Li5Cr2O8 (#2) by r2SCAN+U -> formation energy relative to the convex hull 47 meV atom⁻¹, DOS at the Fermi level 0.36 per eV per atom, γ_bare 12.6 mJ/(mol K²), mass density 2.55 g cm⁻³